AgC4O12Zn3 in C2, no. 5 | r²SCAN | constant-volume heat capacity at 50 K: 58 J/(mol K) | constant-volume heat capacity at 100 K: 158 J/(mol K) | constant-volume heat capacity at 200 K: 260 J/(mol K) | constant-volume heat capacity at 298 K: 318 J/(mol K) | constant-volume heat capacity at 600 K: 416 J/(mol K) | constant-volume heat capacity at 1000 K: 462 J/(mol K)
LuBiO4 in C2/c | r²SCAN | constant-volume heat capacity at 50 K: 24.6 J/(mol K) | constant-volume heat capacity at 100 K: 55.2 J/(mol K) | constant-volume heat capacity at 200 K: 97.2 J/(mol K) | constant-volume heat capacity at 298 K: 118.8 J/(mol K) | constant-volume heat capacity at 600 K: 140.4 J/(mol K) | constant-volume heat capacity at 1000 K: 146.4 J/(mol K)
Na3SbSe3 in P213, no. 198 | r2SCAN+rVV10 | constant-volume heat capacity at 50 K: 77.0 J/(mol K) | constant-volume heat capacity at 100 K: 133.0 J/(mol K) | constant-volume heat capacity at 200 K: 161.7 J/(mol K) | constant-volume heat capacity at 298 K: 168.7 J/(mol K) | constant-volume heat capacity at 600 K: 172.9 J/(mol K) | constant-volume heat capacity at 1000 K: 174.3 J/(mol K)
Ca4Hf4O11 in Pm, no. 6 | r²SCAN | constant-volume heat capacity at 50 K: 68 J/(mol K) | constant-volume heat capacity at 100 K: 180 J/(mol K) | constant-volume heat capacity at 200 K: 321 J/(mol K) | constant-volume heat capacity at 298 K: 386 J/(mol K) | constant-volume heat capacity at 600 K: 446 J/(mol K) | constant-volume heat capacity at 1000 K: 464 J/(mol K)